First-principles data

UCoAl4 (P-62m), Al and Co on each other's sites, charge: 0 by DFT-r2SCAN → antisite pair formation energy (nearby sites) 1.04 eV
monoclinic Cr3Se4, one chromium and one selenium atom with their lattice sites swapped, charge: 0 by DFT-r2SCAN (remark: ends as another defect, in which an exchanged atom lies far from the site that it was given) → antisite pair formation energy (nearby sites) 5.42 eV
Ni2ZrSb (P63/mmc), Ni and Sb on each other's sites, charge: 0 by DFT-r2SCAN → antisite pair formation energy (nearby sites) 3.02 eV
GeAsSe (Pnna, No. 52), one arsenic and one germanium atom with their lattice sites swapped, charge: 0 by r2SCAN+rVV10 → antisite pair formation energy (nearby sites) 1.13 eV
U3ZrSb5 (P63/mcm), U and Zr on each other's sites, charge: 0 by r2SCAN+rVV10 → antisite pair formation energy (nearby sites) 1.57 eV
AgInSeS (Cc, No. 9), one silver and one indium atom with their lattice sites swapped, charge: 0 by r2SCAN+rVV10 → antisite pair formation energy (nearby sites) 1.11 eV
Mn5ON4 (Immm, No. 71), one nitrogen and one oxygen atom with their lattice sites swapped, charge: 0 by DFT-r2SCAN → antisite pair formation energy (nearby sites) -0.05 eV
CuWO3F2 (P2_1/m, No. 11), one copper and one tungsten atom with their lattice sites swapped, charge: 0 by DFT-r2SCAN → antisite pair formation energy (nearby sites) 5.93 eV
ordered ZnSe0.8S0.2 (R3m, No. 160), one sulfur and one selenium atom with their lattice sites swapped, charge: 0 by DFT-r2SCAN → antisite pair formation energy (nearby sites) -0.07 eV
MoNiP8 (P-31c, No. 163), one molybdenum and one nickel atom with their lattice sites swapped, charge: 0 by DFT-r2SCAN → antisite pair formation energy (nearby sites) 4.09 eV
WRu3 (P-6m2, No. 187), one ruthenium and one tungsten atom with their lattice sites swapped, charge: 0 by DFT-r2SCAN → antisite pair formation energy (nearby sites) -1.13 eV
IrTaO4 (I41md), Ir and Ta on each other's sites, charge: 0 by DFT-r2SCAN → antisite pair formation energy (nearby sites) 0.10 eV
ScIr3B4 (P63/m), B and Ir on each other's sites, charge: 0 by DFT-r2SCAN → antisite pair formation energy (nearby sites) 3.05 eV
DyAgPb (P6_3mc, No. 186), one silver and one lead atom with their lattice sites swapped, charge: 0 by DFT-r2SCAN → antisite pair formation energy (nearby sites) 1.70 eV
Ca2MnGaO5 (Ima2, No. 46), one gallium and one manganese atom with their lattice sites swapped, charge: 0 by r2SCAN+U → antisite pair formation energy (nearby sites) 1.05 eV